| Crystal | Space group | Case | Method | Remark | Result |
|---|---|---|---|---|---|
| mercury tin selenide HgSnSe | Cmme, orthorhombic | at 6 GPa | PET-OMAD-S (machine-learned potential) | - | mean atomic volume 22.9 Å³/atom |
| silver copper aluminum selenide AgCu$_2$AlSe$_4$ | I-42m, tetragonal | - | r²SCAN | - | density of electronic states at ε$_F$ 0.80 per eV per atom |
| GeSi$_{11}$C$_{12}$ | P31m, trigonal | - | HSE06 | - | calculated band gap including spin-orbit coupling 3.15 eV |
| C2/c Bi2Se3O10(110) on Pnma CuSbS2(001) | - | - | r²SCAN+rVV10 with HSE06 band edges | - | valence band discontinuity ΔE$_v$ (positive if higher in Bi$_2$Se$_3$O$_{10}$) -2.87 eV |
| sodium tantalum nitride NaTa$_3$N$_5$ | Cmcm, orthorhombic | - | r²SCAN + SOC | The undoped crystal's own electrons and holes change the coefficient by 10 μV/K or more up to 10²¹ per cm³ at 300 K, up to 10²¹ at 600 K and up to 10²¹ at 900 K, and the second set's often at heavier doping and lower temperature too. Those values hang on the overlap, and on giving electrons and holes the same relaxation time. r2SCAN can close a real gap. HSE06 gives these bands no gap | Seebeck coefficient S (undoped, DOS scattering, 300 K) 9 μV/K; Seebeck coefficient S (undoped, DOS scattering, 600 K) 17 μV/K; Seebeck coefficient S (undoped, DOS scattering, 900 K) 25 μV/K |
| Sc$_3$YC$_2$Te$_2$ | P3m1, trigonal | - | r²SCAN | - | E$_{form}$ -1.02 eV/atom |
| Y-Sc-Mg compound Y$_4$ScMg$_3$ | P4/mmm, tetragonal | - | r²SCAN | - | bulk elastic modulus 43 GPa |
| cesium protactinium phosphide CsPaP$_2$ | R-3m, rhombohedral | - | HSE06 | - | calculated E$_g$ 1.98 eV |
| titanium vanadium oxide Ti$_2$V$_4$O$_9$ | P-3c1, trigonal | at 600 K | r²SCAN+U | - | median free path ℓ of the phonons that carry heat 27 nm; median group speed of heat-conducting phonon modes 4.1 km s⁻¹; τ$_{median}$ of heat-conducting phonons 6.0 ps |
| bismuth cobalt iron oxide Bi$_4$CoFe$_3$O$_{12}$ | P1, triclinic | - | HSE06 | - | magnitude of the largest Fe magnetic moment within atomic spheres 3.94 Bohr magnetons; magnitude of the largest Co magnetic moment within atomic spheres 2.97 Bohr magnetons; magnitude of the largest O magnetic moment within atomic spheres 0.16 Bohr magnetons |
| TaMn2Al5 | I4/mmm | - | r²SCAN | - | elastic stiffness C11 224 GPa; elastic stiffness C12 70.1 GPa; elastic stiffness C13 59.1 GPa; elastic stiffness C33 182 GPa; elastic stiffness C44 114 GPa; elastic stiffness C66 120 GPa |
| Fm-3m SrF$_2$(110)/P4$_1$2$_1$2 SiO$_2$(100), lattice match 2 | - | - | r²SCAN+rVV10 with HSE06 band edges | - | valence band discontinuity ΔE$_v$ (positive if higher in SrF$_2$) -0.706 eV; conduction band discontinuity ΔE$_c$ (positive if higher in SrF$_2$) 0.809 eV |
| Ag-Al compound Ag$_2$Al | Cmcm, orthorhombic | (010)-oriented surface, slab: large | r²SCAN | - | energy of adsorption of H$_2$O (r²SCAN meta-GGA) -0.57 eV; energy of adsorption of NH$_3$ (r²SCAN meta-GGA) -0.94 eV; H$_2$O adsorption energy minus NH$_3$ adsorption energy with the r2SCAN meta-GGA functional 0.37 eV |
| Mg-Pd-Al compound MgPd$_8$Al$_2$ | Immm, orthorhombic | - | r²SCAN | - | CIELAB lightness 81; CIELAB a* (+ red, − green) 0.00; b* value 0.00; chroma C* 0.00 |
| Y$_4$Te$_3$Se$_4$ | C2/m, monoclinic | - | r²SCAN+rVV10 | - | E_above_hull 11 meV atom⁻¹; energy of cohesion 5.08 eV/atom; crystallographic density D$_x$ 5.38 g/cm3; ΔE$_f$ with SOC -1.830 eV/atom |
| cubic antiperovskite BiCa$_3$N | - | - | HSE06 + SOC | - | Seebeck coefficient at zero doping and T = 300 K 325 μV/K; Seebeck coefficient at zero doping and T = 600 K 166 μV/K; Seebeck coefficient at zero doping and T = 900 K 104 μV/K |
| strontium tin nitride Sr$_4$SnN$_4$ | P-1, triclinic | - | HSE06 | - | calculated direct gap E$_g$^dir 1.74 eV; calculated band gap including spin-orbit coupling 1.65 eV; calculated minimum vertical band gap in the presence of SOC 1.74 eV |
| La2AgCuSi2 | P-6m2 | - | HSEsol+SOC | - | mean atomic volume 22.0 Å³/atom |
| Ca11AlP9 | Iba2 | - | r²SCAN | - | effective mass of electrons 1.70 m₀ |
| BPS$_4$ | I222, orthorhombic | $\mathrm{Vac_{S}}$ center | r²SCAN+rVV10 with HSE06 band edges | further charges may be stable | (+/0) level relative to the valence band maximum 0.21 eV; (+/0) level's depth below the conduction band minimum 2.88 eV |
| GaPSe$_3$S | P1, triclinic | - | r²SCAN+rVV10 | - | bulk elastic modulus 27 GPa |
| strontium magnesium phosphide SrMg$_5$P$_4$ | P-3m1, trigonal | - | PBEsol | - | E$_{form}$ -0.81 eV/atom |
| Ba-Ir-Cu-Al compound Ba$_2$IrCuAl$_4$ | Amm2, orthorhombic | - | r²SCAN | - | E$_{form}$ -0.50 eV/atom |
| Ba-Rh-Zn compound BaRh$_2$Zn$_3$ | P6/mmm, hexagonal | - | HSE06 | - | wavenumber of the lowest-lying optical phonon at the Brillouin zone centre (negative if imaginary) 62.74 1/cm |
| hafnium zirconium molybdenum oxide HfZrMo$_4$O$_{16}$ | C2/m, monoclinic | +2% uniaxial strain along [100] | r²SCAN | doubtful | harmonic average of the effective mass of holes over crystal directions 2.529 m₀ |
| C15H10ClNO2 | P-1 | - | r²SCAN+rVV10 | - | slope of E$_g$ versus pressure -126 meV/GPa; calculated volumetric deformation potential of the energy gap 1.70 eV; calculated volume deformation potential of the minimum direct band gap 1.71 eV; bulk modulus 13.5 GPa |
| SrB$_2$S$_4$ | R-3, rhombohedral | - | r²SCAN | without LO-TO splitting | highest phonon wavenumber at q = 0 (without LO–TO splitting) 948 1/cm |
| sodium neodymium terbium sulfide Na$_3$Nd$_2$TbS$_6$ | C2/m, monoclinic | - | r²SCAN shifted to the HSE06 gap | 4f levels left out | energy at which direct absorption first reaches 1 per micrometre 3.76 eV; calculated absorption onset relative to the band gap 0.65 eV; energy at which direct absorption first reaches 10 per micrometre 3.82 eV; direct contribution to the absorption coefficient at 589 nm 0.00 per μm; ideal solar cell efficiency for a 0.5 μm thick absorber with direct absorption only 0.4 % |
| La-Ga-Sn compound La$_2$Ga$_2$Sn | P4/mbm, tetragonal | - | r²SCAN | - | Ga quadrupolar coupling magnitude 37.1 MHz; highest zero-field quadrupole resonance frequency of the Ga nuclei 19.9 MHz; Sn-site V$_{zz}$ -15.3 ×10²¹ V/m²; η of the EFG at Sn 0.00 |
| HgCd$_4$SSe$_4$ | R3m, rhombohedral | - | TASK | - | effective mass of electrons 0.12 m₀ |
| beryllium cadmium tin phosphide BeCdSn$_2$P$_4$ | I-4, tetragonal | - | HSE06 + SOC | - | Seebeck coefficient along a at zero doping and T = 900 K -246 μV/K; c-axis Seebeck coefficient α$_c$ (undoped, T = 900 K) 206 μV/K |
| Ta$_4$C$_2$PS | P-6m2, hexagonal | - | r²SCAN | - | Ta 5d electron count per atom (filled states) 3.9; occupied Ta 5d band center relative to the Fermi level -4.49 eV; C 2p electron count per atom (filled states) 3.3; occupied C 2p band center relative to the Fermi level -5.55 eV; P 3p electron count per atom (filled states) 3.7; occupied P 3p band center relative to the Fermi level -4.65 eV |